Computed values

At the r²SCAN level, a neutral O vacancy in AgCuAl2O4 (P-6m2) (site 2g at 0 0 0.18, O-rich) shows an unrelaxed E_form of 5.93 eV and a ΔM_net of 0.0 μ_B.

According to r²SCAN+rVV10, a neutral V_P center in triclinic KAlH4P4O14 (P-1, No. 2) (2i, frac. coords. 0.32 0.24 0.32, μ_P at the P-rich limit) has an unrelaxed E_form of 16.43 eV and a ΔM_net of 1 μ_B.

According to r²SCAN+rVV10, a neutral V_La center in hexagonal La3MgBi5 (P6_3/mcm, No. 193) (La-rich conditions) has an unrelaxed E_form of 4.33 eV.

According to r²SCAN, a neutral O vacancy in Gd2TiO5 (Pnma) (site 4c at 0.27 0.25 0.38, O-rich) has an unrelaxed E_form of 6.11 eV and a ΔM_net of 0.0 μ_B.

According to r²SCAN, a neutral V_Fe center in orthorhombic ScFe6Ga6 (Immm, No. 71) (8k position, fractional coordinates 0.25, 0.25, 0.25, Fe-rich chemical potentials) has an unrelaxed E_form of 1.95 eV and a ΔM_net of -1.9 μ_B.

At the r²SCAN level, a neutral V_Ni center in trigonal Ni2Ga3 (P-3m1, No. 164) (Ni-rich conditions) shows an unrelaxed E_form of 1.36 eV and a ΔM_net of 0.0 μ_B.

According to r²SCAN, a neutral Si vacancy in Ge5Si11 (P1) (site 1a at 0.37 0.29 0.87, Si-rich) (remark: ends as Ge on Si's site beside a vacancy of Ge) has an unrelaxed E_form of 4.17 eV and a ΔM_net of 0.0 μ_B.

According to r²SCAN, a neutral V_Sr center in orthorhombic Sr3Al2Sn2 (Immm, No. 71) (Wyckoff 4j, x = 0.5, y = 0, z = 0.18, strontium-rich growth) has an unrelaxed E_form of 2.44 eV.

At the r²SCAN level, a neutral V_U center in tetragonal UCu4Al8 (I4/mmm, No. 139) (U-rich conditions) shows an unrelaxed E_form of 2.19 eV and a ΔM_net of 3 μ_B.

According to r²SCAN, a neutral V_Ru center in tetragonal Ca2CoRu3B4 (P-4m2, No. 115) (Wyckoff position 1c at (0.5, 0.5, 0.5), Ru-rich limit) has an unrelaxed E_form of 2.79 eV and a ΔM_net of 0.0 μ_B.

At the r²SCAN level, a neutral V_Si center in tetragonal SrPdSi3 (I4mm, No. 107) (4b site (0, 0.5, 0.24), under Si-rich conditions) shows an unrelaxed E_form of 1.08 eV and a ΔM_net of 0.0 μ_B.

At the r²SCAN level, a neutral Ba vacancy in Ba5Ga5Sn (P-6m2) (site 2i at 2/3 1/3 0.21, Ba-rich) shows an unrelaxed E_form of 1.90 eV.

At the r²SCAN level, a neutral V_Ge center in tetragonal Cu2FeGeS4 (I-42m, No. 121) (Ge-rich conditions) shows an unrelaxed E_form of 3.04 eV.

At the r²SCAN+rVV10 level, a neutral V_Se center in monoclinic SrBiCuSe3 (P2_1/m, No. 11) (2e (0.78, 0.25, 0.49), Se-rich environment) shows an unrelaxed E_form of 3.25 eV and a ΔM_net of 0.0 μ_B.

According to r²SCAN, a neutral V_Ca center in cubic Ca4Ru6O19 (I23, No. 197) (Ca-rich conditions) has an unrelaxed E_form of 9.67 eV.

According to r²SCAN, a neutral V_Ni center in orthorhombic Ni3P (trinickel phosphide) (Pnma, No. 62) (under nickel-rich conditions, 8d position at fractional coordinates 0.17, 0.06, 0.62) has an unrelaxed E_form of 0.87 eV and a ΔM_net of 0.0 μ_B.

At the r²SCAN level, a neutral V_N center in cubic Nb3Zn3N (Fd-3m, No. 227) (N-rich conditions) shows an unrelaxed E_form of 3.76 eV and a ΔM_net of 0.0 μ_B.

According to r²SCAN, a neutral V_Pt center in B19 TiPt (Pt-rich conditions) (remark: Another defect let the crystal relax to a form that is 4 meV per atom lower, so the crystal may be unstable, though in a metal so small a gain may come from the sampling of k-points) has an unrelaxed E_form of 3.50 eV.

According to r²SCAN, a neutral V_O center in tetragonal Y2Ge2O7 (yttrium digermanate) (P4_32_12, No. 96) (lattice site 4a (0.2 0.2 0), μ_O at the O-rich limit) has an unrelaxed E_form of 4.52 eV and a ΔM_net of 0.0 μ_B.

At the r²SCAN level, a neutral V_Cu center in tetragonal LaCu2Si2 (I4/mmm, No. 139) (Cu-rich conditions) shows an unrelaxed E_form of 1.41 eV and a ΔM_net of 0.0 μ_B.

At the r²SCAN level, a neutral V_Zr center in trigonal ZrNb3Ga2C2 (P3m1, No. 156) (Zr-rich conditions) shows an unrelaxed E_form of 4.59 eV and a ΔM_net of 0.0 μ_B.

At the r²SCAN level, a neutral Si vacancy in SiP2O7 (P63/m) (Si-rich) shows an unrelaxed E_form of 17.96 eV and a ΔM_net of 4 μ_B.

At the r²SCAN level, a neutral V_S center in tetragonal Ag2MgSnS4 (I-4, No. 82) (S-rich conditions) shows an unrelaxed E_form of 2.88 eV and a ΔM_net of 0.0 μ_B.

According to r²SCAN, a neutral Si vacancy in NdIr2Si2 (I4/mmm) (Si-rich) has an unrelaxed E_form of 3.71 eV and a change in net magnetisation with 4f moments omitted of 0.0 μ_B.

At the r²SCAN level, a neutral O vacancy in Ca3SiO (Pnma) (O-rich) shows an unrelaxed E_form of 7.42 eV and a ΔM_net of 0.0 μ_B.

At the r²SCAN+rVV10 level, a neutral V_Cl center in rhombohedral YbOCl (ytterbium oxide chloride) (R-3m, No. 166) (Cl-rich conditions) shows an unrelaxed E_form of 2.62 eV and a ΔM_net of -1 μ_B.

According to r²SCAN, a neutral Ir vacancy in La3Ir3O11 (Pn-3) (Ir-rich) has an unrelaxed E_form of 6.00 eV.

According to r²SCAN, a neutral Ni vacancy in CuNiCr4Se8 (F-43m) (Ni-rich) has an unrelaxed E_form of 1.15 eV and a ΔM_net of 0.7 μ_B.

According to r²SCAN, a neutral V_O center in monoclinic Sr3PdGa10O20 (C2/m, No. 12) (4i, frac. coords. 0.43 0 0.6, μ_O at the O-rich limit) has an unrelaxed E_form of 4.01 eV and a ΔM_net of 0.0 μ_B.

At the r²SCAN level, a neutral Zn vacancy in SmZn12 (I4/mmm) (site 8f at 0.25 0.25 0.25, Zn-rich) shows an unrelaxed E_form of 1.07 eV.

According to r²SCAN, a neutral V_Mo center in hexagonal Mo2N (dimolybdenum nitride) (P6_3/mmc, No. 194) (Mo-rich conditions) has an unrelaxed E_form of 2.90 eV and a ΔM_net of 0.0 μ_B.

At the r²SCAN level, a neutral V_Zn center in zeta phase FeZn13 (Wyckoff 8j, x = 0.08, y = 0.29, z = 0.81, zinc-rich growth) shows an unrelaxed E_form of 0.62 eV and a ΔM_net of 0.2 μ_B.